First-principles data

Calculations on C6 Co1 Cu3 N6 (P-31m) with DFT (LDA) yield a me* of 2.14 m₀.
With TASK, we obtain for As1 I1 Sr2 (R-3m) a me* of 0.46 m₀.